{"compound": "Sc6P2SeS3", "space_group": "C2/m", "method": "DFT-r2SCAN", "electrons per atom (filled shells, Sc 3d)": 1.9, "band centre from the Fermi level (filled shells, Sc 3d) [eV]": -3.53, "electrons per atom (filled shells, P 3p)": 4.1, "band centre from the Fermi level (filled shells, P 3p) [eV]": -3.68, "electrons per atom (filled shells, Se 4p)": 4.8, "band centre from the Fermi level (filled shells, Se 4p) [eV]": -4.98}
{"compound": "BaTaO3", "space_group": "Pm-3m", "method": "DFT-r2SCAN", "density [g/cm³]": 8.88, "energy above competing phases [meV/atom]": 40, "cohesive energy [eV/atom]": 6.85, "states at Fermi level [per eV per atom]": 0.23}
{"compound": "TiIrSn", "space_group": "Pnma", "method": "DFT-r2SCAN", "calculated band gap with spin-orbit coupling [eV]": 0.00}
{"compound": "RbAg₂Cd₂Cl₇", "space_group": "I4/mmm", "method": "r2SCAN+rVV10", "electrons per atom (filled shells, Rb 4p)": 6.0, "band centre from the valence band top (filled shells, Rb 4p) [eV]": -10.31, "electrons per atom (filled shells, Ag 4d)": 9.9, "band centre from the valence band top (filled shells, Ag 4d) [eV]": -2.32, "electrons per atom (filled shells, Cd 4d)": 10, "band centre from the valence band top (filled shells, Cd 4d) [eV]": -8.34}
{"compound": "Mg5AgGa6", "space_group": "Immm", "method": "DFT-r2SCAN", "wavelength (dip in reflectance) [nm]": 660, "reflectance (dip in reflectance) [%]": 68}
{"compound": "PbGeAs₂", "space_group": "I4̄2d", "system": "with the lattice vectors of CdGeAs₂", "method": "SevenNet-0 (machine-learned potential)", "remark": "without LO-TO splitting", "highest zone-center phonon [cm-1]": 255}
{"compound": "HfZrAs₂S₂", "space_group": "Imm2", "method": "DFT-r2SCAN", "nearest neighbours (As–As) [Å]": 2.41, "nearest neighbours (Hf–S) [Å]": 2.57, "nearest neighbours (Zr–S) [Å]": 2.60}
{"compound": "CdAlSbSe", "space_group": "R3m", "method": "HSE06 + SOC", "undoped conductivity over relaxation time (a, 600 K) [×10¹⁸ per Ω m s]": 8.6e-05, "undoped conductivity over relaxation time (a, 900 K) [×10¹⁸ per Ω m s]": 0.0049, "undoped conductivity over relaxation time (c, 600 K) [×10¹⁸ per Ω m s]": 7.7e-05, "undoped conductivity over relaxation time (c, 900 K) [×10¹⁸ per Ω m s]": 0.0045}
{"compound": "Rb₃LaAc₂O₆", "space_group": "C2/m", "method": "DFT-r2SCAN", "field gradient Vzz (La) [×10²¹ V/m²]": 17.1, "field gradient's asymmetry (La)": 0.00, "quadrupole coupling size (La) [MHz]": 85.1, "highest NQR line (La) [MHz]": 18.2, "field gradient Vzz (Ac) [×10²¹ V/m²]": 46.7, "field gradient's asymmetry (Ac)": 0.00}
{"compound": "Y₂AuZn₂", "space_group": "C2/m", "method": "DFT-r2SCAN", "interband ε2 (0.5 eV)": 96, "interband ε2 (0.75 eV)": 60, "interband ε2 (1 eV)": 42, "interband ε2 (1.25 eV)": 29, "interband ε2 (1.5 eV)": 20, "interband ε2 (2 eV)": 9.5}
{"compound": "Ca₂RhCu", "space_group": "P2₁/m", "method": "DFT-r2SCAN", "absorption of a small sphere in water (400 to 700 nm) [μm²/μm³]": 21, "absorption of a small sphere in water (700 to 1350 nm) [μm²/μm³]": 6.7}
{"compound": "Y₃ZrCu₄", "space_group": "P4/mmm", "method": "DFT-r2SCAN", "resistivity times mean free path along worst axis [×10⁻¹⁶ Ω m²]": 38.3, "spin polarisation of current [%]": -16}
{"compound": "Ti2MoAl3", "space_group": "Cmmm", "method": "DFT-PBEsol", "remark": "without LO-TO splitting", "highest zone-center phonon [cm-1]": 341}
{"compound": "potassium metatitanate", "space_group": "Cmcm", "system": "oxygen 1s core state, reference: IrO2, in space group 136", "method": "DFT-r2SCAN", "binding energy from the valence band top [eV]": 527.73, "binding energy shift [eV]": -2.27, "initial state part of the shift [eV]": -3.86, "screening part of the shift [eV]": 1.59}
{"compound": "Ba2Ag4Ga3Sn", "space_group": "P-4m2", "method": "DFT-r2SCAN", "resistivity times mean free path along worst axis [×10⁻¹⁶ Ω m²]": 69.0}
{"compound": "NiB", "space_group": "Cmcm", "system": "B 1s core level, reference: ZrB2, in space group 191", "method": "DFT-r2SCAN", "binding energy from the Fermi level [eV]": 188.31, "binding energy shift [eV]": 0.41, "initial state part of the shift [eV]": 0.73, "screening part of the shift [eV]": -0.32}